compound, symmetry, functional, result
SrCaTe4, P4/nbm, N12, volume of the conventional unit cell 383.5 Å³; number of formula units Z 2
BaSnZr2O6, Pmm2, r2SCAN, unit cell volume 147.6 Å³; number of atoms in the cell 10; volume per atom 14.76 Å³
β-molybdenum diboride, -, PBEsol, "cell volume (hexagonal axes, 18 atoms) 162.2 Å³"
MgRh2Al, P4/mmm, mBEEF, volume of the conventional unit cell 54.85 Å³; number of atoms in the cell 4; volume per atom 13.71 Å³
GeZnO2, P21/m, rVV10, volume of the conventional unit cell (8 atoms) 107.8 Å³; volume per atom 13.48 Å³
Ni2AsS2, P63/mmc, r²SCAN+rVV10, unit cell volume 151.2 Å³; number of formula units Z 2; volume per atom 15.12 Å³
Sr7LaTi2V6O24, Amm2, r2SCAN, unit cell volume 924.0 Å³; number of atoms in the cell 80
Co3Pt3Ni2, Fmmm, EAM (force field), volume of the conventional unit cell 391.0 Å³; number of formula units Z 4
Zr2PdSi2, Immm, r²SCAN+rVV10, unit cell volume 168.7 Å³; number of formula units Z 2
Tl2Cu2ZrTe4, C222, r²SCAN+rVV10, volume of the unit cell 524.5 Å³; number of formula units Z 2
Cu5Au4O11, C2, r2SCAN, unit-cell volume 1022 Å³; number of formula units Z 4
NaBC, P63/mmc, PET-MAD-S 1.6 (machine-learned potential), unit cell volume 56.12 Å³; number of atoms in the cell 6